DFT results

## InGa3P3Sb (Cm)
GFN1-xTB (tight binding) results
volume of the unit cell (16 atoms): 390.2 Å³